First-principles data

monoclinic ammonium squarate (#12) / r2SCAN+rVV10 / unit cell volume (36 atoms) 324.4 Å³ / volume per atom 9.010 Å³
Mn2Pd3Al (P2/m) / r²SCAN / volume of the conventional unit cell 87.36 Å³ / number of atoms in the cell 6
KF (Pm-3m) / r²SCAN / cell volume V (2 atoms) 32.14 Å³
Ti2WC2Si (P3m1) / PET-MAD-S 1.6 (machine-learned potential) / cell volume V 144.0 Å³ / number of atoms in the cell 12
orthorhombic intermetallic MgY2NiLi (#65) / PET-OMat-S (machine-learned potential) / conventional cell volume 462.2 Å³ / number of formula units Z 4
vacancy-ordered double perovskite cesium tellurium bromide / PET-OMat-S (machine-learned potential) / unit cell volume (36 atoms) 1467 Å³
CsYCdSe3 (Cmcm) / HSE06+D3 / unit cell volume 713.3 Å³ / number of atoms in the cell 24
rhombohedral lithium iron fluoride LiFeF6 (#148) / GGA-PBE / volume of the conventional unit cell (hexagonal axes) 307.4 Å³ / number of atoms in the cell 24